Calculated properties

| Crystal | Symmetry | Theory | Result |
|---|---|---|---|
| tetragonal Be4HgTe5 | I-4m2, tetragonal | r2SCAN+rVV10 | enthalpy of formation -0.37 eV per atom |
| monoclinic O6V2Zr | Cm, monoclinic | r2SCAN+U | separation of the two highest valence bands in the VBM spin channel 0.30 eV |